DFT results

* Cs4Pb3F10 (space group I4/mmm): r²SCAN nearest neighbours (Pb–F) 2.39 Å, nearest neighbours (Cs–F) 2.86 Å
* SrZrPt2 (space group P4/mmm, #123): r²SCAN field gradient Vzz (Sr) -8.51 ×10²¹ V/m², field gradient's asymmetry (Sr) 0.00, quadrupole coupling size (Sr) 62.8 MHz, highest NQR line (Sr) 10.5 MHz, field gradient Vzz (Zr) 6.15 ×10²¹ V/m², field gradient's asymmetry (Zr) 0.00
* Tl2HgSiSe4 (space group I-42m, #121): r²SCAN+rVV10 and r²SCAN (remark: signs depend on the cell's orientation) piezoelectric stress coefficient (e14) 0.49 C/m², piezoelectric stress coefficient (e36) 0.42 C/m²
* RbI3 (rubidium triiodide) (space group Pnma, #62), self-trapped hole (STH): r²SCAN+rVV10 trapping energy 0.21 eV, level above valence band 0.60 eV, distortion energy 0.39 eV
* CrGeTe4 (space group Imma): r²SCAN+rVV10 field gradient Vzz (Cr) 0.81 ×10²¹ V/m², field gradient's asymmetry (Cr) 0.70, quadrupole coupling size (Cr) 2.94 MHz, highest NQR line (Cr) 1.59 MHz, field gradient Vzz (Ge) 1.95 ×10²¹ V/m², field gradient's asymmetry (Ge) 0.76
* Y3GaN (space group Pm-3m, #221): revTPSS density of states within about 0.4 eV of the Fermi level 0.389 states/eV per atom
* Ti2GeH (space group P63/mmc, #194): r²SCAN density 5.57 g/cm³, energy above competing phases 295 meV/atom, cohesive energy 4.29 eV/atom, states at Fermi level 0.50 per eV per atom
* Sc3S2 (space group R-3m, #166): r²SCAN mean phonon frequency (Sc) 185 cm-1, mean phonon frequency (S) 279 cm-1
* U2OsC2 (space group I4/mmm), +3.6% biaxial strain in the (001) plane: LDA (remark: without LO-TO splitting) top optical phonon 684 cm⁻¹
* LaZn3 (space group Pmmn, #59): r²SCAN electrons per atom (filled shells, La 5d) 2.8, band centre from the Fermi level (filled shells, La 5d) -1.56 eV, electrons per atom (filled shells, La 4f) 0.1, band centre from the Fermi level (filled shells, La 4f) -1.29 eV, electrons per atom (filled shells, Zn 3d) 10, band centre from the Fermi level (filled shells, Zn 3d) -7.38 eV
* CoNi8 (space group Cmcm, #63): r²SCAN largest atomic moment 2.05 μB, magnetisation 0.94 T, size of the spin polarisation at Fermi level 74 %, lead of parallel spins over the best other order 28 meV per magnetic atom
* Ca3SbBO3 (space group P63/mmc), self-trapped electron: r²SCAN (remark: no self-trapped carrier was found) trapping energy 0.00 eV